Calculations on CaHgGa2Cl8 [R-3] with HSE06 yield a theoretical band gap of 3.37 eV.
Calculations on RbPdVS4 (rubidium palladium vanadium sulfide) [I4/mcm, tetragonal] with HSE06 yield a theoretical band gap of 2.20 eV.
Calculations on PdCo3GeSi3 [R3, rhombohedral] with MS-B86bl yield a theoretical band gap of 0.00 eV.
With r2SCAN, we obtain for Ni18AlO38 (nickel aluminum oxide) [R-3, rhombohedral] a theoretical band gap of 0.00 eV.